1. MgTeO4 in P2/c: r²SCAN+rVV10 cell volume 130.8 Å³, number of formula units Z 2
2. BiSbTe3 in P2/m, #10: LDA cell volume 323.6 Å³, number of atoms in the cell 10
3. La2ON in R-3m, #166: r²SCAN cell volume (hexagonal axes) 213.4 Å³, number of atoms in the cell 12
4. CdMgO2 in P1, #1: r²SCAN cell volume 111.2 Å³, number of formula units Z 2
5. Sc5Te6 in C2/m, #12: r²SCAN+rVV10 cell volume 590.9 Å³, number of atoms in the cell 22
6. SnCuO2 in P4mm: PBE+D3(BJ) (remark: doubtful) cell volume 62.22 Å³, number of atoms in the cell 4
7. C3IN in P21/m: r²SCAN+D3(BJ) cell volume (Z = 2) 209.2 Å³
8. LiFeO3 in R3c, #161: r²SCAN+U cell volume (hexagonal axes) 263.4 Å³, number of formula units Z 6, volume per atom 8.780 Å³
9. InGa3N4 in P-43m, #215: SCAN+rVV10 cell volume 98.24 Å³, number of atoms in the cell 8
10. RbK2Cu3Bi2 in R-3m, #166: r²SCAN cell volume (hexagonal axes, Z = 3) 720.7 Å³
11. rock-salt CeTe: r²SCAN cell volume 267.8 Å³, number of atoms in the cell 8, volume per atom 33.47 Å³
12. AgAl in R-3m, #166: PBEsol cell volume (hexagonal axes) 97.32 Å³, number of atoms in the cell 6, volume per atom 16.22 Å³